Computed values

DFT (r2SCAN) gives tetragonal Y-Au-Ga compound YAu2Ga2 [I4/mmm] a Re(ε) at 633 nm of 1.7 and an absorptive part ε_2 of the complex permittivity for 633 nm light of 15.
DFT (r2SCAN) gives rhombohedral Y2Zn16Si (yttrium zinc silicide) [R3m] a Re(ε) at 633 nm of 4.6 and an absorptive part ε_2 of the complex permittivity for 633 nm light of 35.
DFT (r2SCAN) gives tetragonal CoRhPd2As2 (cobalt rhodium palladium arsenide) [P-4m2] a Re(ε) at 633 nm of 2.1 and an absorptive part ε_2 of the complex permittivity for 633 nm light of 21.
DFT (r2SCAN) gives orthorhombic Ti-Nb-Au-Zn compound TiNbAuZn [Pmmm] a Re(ε) at 633 nm of -2.9 and an absorptive part ε_2 of the complex permittivity for 633 nm light of 16.
r²SCAN+U predicts that YbVO3 [P-1] has a Re(ε) at 633 nm of 3.3 and an absorptive part ε_2 of the complex permittivity for 633 nm light of 1.4.
DFT (r2SCAN) predicts that orthorhombic Ti-Nb-In compound Ti2NbIn [Cmcm] has a Re(ε) at 633 nm of 3.2 and an absorptive part ε_2 of the complex permittivity for 633 nm light of 21.
DFT (r2SCAN) gives orthorhombic Sc-Zn-Ga compound Sc3Zn3Ga2 [Cmcm] a Re(ε) at 633 nm of -4.5 and an absorptive part ε_2 of the complex permittivity for 633 nm light of 15.
DFT (r2SCAN) predicts that tetragonal Pd-Cu-Ag compound Pd4CuAg3 [I4/mmm] has a Re(ε) at 633 nm of -7.6 and an absorptive part ε_2 of the complex permittivity for 633 nm light of 15.